Calculated properties

Nb3VO8 (Cm) by r2SCAN+U → formation energy per atom -2.8 eV atom⁻¹
RbAlAsH (P63mc) by PBEsol → bulk elastic modulus 36 GPa
magnesium indium arsenide (MgIn2As2) (P6_3/mmc, no. 194) by r2SCAN → DOS at E_F 0.073 per eV per atom
fluorite-type PtSn2, (111) in-plane biaxial strain of -1.5% by MS1 → DOS within ~0.2 eV of E_F 0.316 states/eV per atom, mean magnitude of the group velocity on the Fermi surface 8.783 10⁵ m/s, strain-induced change in total energy 5.045 meV atom⁻¹, avg. in-plane stress (+ = tension) -2.237 GPa